Calculated properties

Q: What does DFT (r2SCAN) give for Mn4ZnO8 (R-3m, No. 166)?
A: The nearest-neighbour Mn–O distance is 1.91 Å and the nearest-neighbour Zn–O distance is 2.11 Å.

Task: estimate the r2SCAN+rVV10 result for C12H12CoN4O4 (C2/c, No. 15).
Answer: nearest-neighbour N–H distance 1.01 Å, nearest-neighbour C–H distance 1.08 Å, nearest-neighbour C–O distance 1.26 Å, nearest-neighbour C–N distance 1.35 Å and nearest-neighbour Co–O distance 2.11 Å

Q: What does DFT (r2SCAN) give for SnGaSr (P63/mmc, No. 194)?
A: The nearest-neighbour Ga–Sn distance is 2.76 Å, the nearest-neighbour Sr–Ga distance is 3.13 Å and the nearest-neighbour Sr–Sn distance is 3.43 Å.

Task: estimate the r2SCAN+rVV10 result for ScCs3Po3 (C2/m, No. 12).
Answer: nearest-neighbour Sc–Po distance 2.81 Å and nearest-neighbour Cs–Po distance 3.74 Å

Task: estimate the DFT (r2SCAN) result for Ga3Ir2Sc2 (C2/m, No. 12).
Answer: nearest-neighbour Ir–Ga distance 2.53 Å and nearest-neighbour Sc–Ir distance 2.80 Å

Q: What does DFT (r2SCAN) give for InPt9Pd2 (P4/mmm, No. 123)?
A: The nearest-neighbour Pd–Pt distance is 2.77 Å, the smallest platinum–platinum separation d_min is 2.78 Å and the nearest-neighbour Pt–In distance is 2.80 Å.

Task: estimate the r2SCAN+U result for CoSO4F (P-1, No. 2).
Answer: nearest-neighbour S–O distance 1.47 Å and nearest-neighbour Co–F distance 1.89 Å

Task: estimate the DFT (r2SCAN) result for Sc4Ta2Ga3N3 (C2/c).
Answer: nearest-neighbour Ta–N distance 2.11 Å, nearest-neighbour Sc–N distance 2.20 Å and smallest gallium–gallium separation d_min 2.75 Å

Q: What does r2SCAN+rVV10 give for BiAgCs2I6 (Fm-3m, No. 225)?
A: The nearest-neighbour Ag–I distance is 2.95 Å, the nearest-neighbour Bi–I distance is 3.05 Å and the nearest-neighbour Cs–I distance is 4.25 Å.

Q: What does DFT (r2SCAN) give for Al2Cu5Mg (I41/amd, No. 141)?
A: The smallest copper–copper separation d_min is 2.51 Å, the nearest-neighbour Cu–Al distance is 2.54 Å and the nearest-neighbour Mg–Cu distance is 2.62 Å.

Q: What does r2SCAN+U give for Pu2MgBa3O9 (P-3m1, No. 164)?
A: The nearest-neighbour Pu–O distance is 2.09 Å, the nearest-neighbour Mg–O distance is 2.13 Å and the nearest-neighbour Ba–O distance is 2.92 Å.

Q: What does DFT (r2SCAN) give for Ba6In2N (Fm-3m)?
A: The nearest-neighbour Ba–N distance is 2.69 Å and the nearest-neighbour Ba–In distance is 4.00 Å.